Calculations on Na2PtH4 (#139) (temperature: 600, bands: hse06, doping: 20) with Boltzmann transport with scattering in proportion to the density of states (r2SCAN's bands fitted to HSE06's, with spin-orbit coupling) yield a Seebeck coefficient with 10²⁰ electrons per cm³ at 600 K, with scattering in proportion to the density of states of -98 μV/K and a Seebeck coefficient with 10²⁰ holes per cm³ at 600 K, with scattering in proportion to the density of states of 347 μV/K.